cubic gallium phosphide (100) with a tetragonal HfSiS(001) overlayer
functional: r²SCAN+rVV10
shortest nearest-neighbour distance across the interface: 2.81 Å
interface dipole (ID): -0.42 eV

cubic silicon(111) with a rhombohedral bismuth telluride (0001) overlayer
functional: r²SCAN+rVV10
shortest nearest-neighbour distance across the interface: 2.62 Å

indium monoselenide (0001) [P6₃/mmc] with a cubic aluminum(111) overlayer, coincidence cell 2
functional: r²SCAN+rVV10
shortest nearest-neighbour distance across the interface: 2.93 Å
interface dipole (ID): -0.324 eV

hafnium oxide (010) [Pbca] with a hexagonal cadmium(0001) overlayer
functional: r²SCAN+rVV10
shortest nearest-neighbour distance across the interface: 2.42 Å

cubic gallium antimonide (100) with a tetragonal cadmium tin arsenide (100) overlayer, coincidence cell 2
functional: r²SCAN+rVV10
smallest atom-to-atom distance between the two slabs: 2.44 Å

tetragonal barium titanate (110) with an orthorhombic nickel monosilicide (001) overlayer
functional: r²SCAN+rVV10
shortest nearest-neighbour distance across the interface: 1.65 Å

tetragonal copper aluminum ditelluride (110) with a trigonal silica(011̄1) overlayer
functional: r²SCAN+rVV10
shortest nearest-neighbour distance across the interface: 1.72 Å

hexagonal SrCuAs(112̄0) with a cubic tantalum(110) overlayer
functional: r²SCAN+rVV10
shortest nearest-neighbour distance across the interface: 2.52 Å
interface dipole (ID): 1.82 eV